Simulation summary

compound & space group & method & average vibrational frequency of the calcium atoms [cm-1] & average vibrational frequency of the hafnium atoms [cm-1] & average vibrational frequency of the arsenic atoms [cm-1] & average vibrational frequency of the oxygen atoms [cm-1] \\
\hline
As$_2$CaHfO$_8$ & I$\bar{4}$m2 & DFT (r2SCAN) & 273 & 146 & 341 & 469 \\